Computed values

compound, symmetry, method, result
SrNiGe2, Cmcm, SevenNet-l3i5 (machine-learned potential), unit-cell volume 324.0 Å³; number of atoms in the cell 16
La2Ti4PdRh3, #38, HSE06 hybrid DFT, volume of the conventional unit cell (Z = 2) 400.0 Å³; volume per atom 20.00 Å³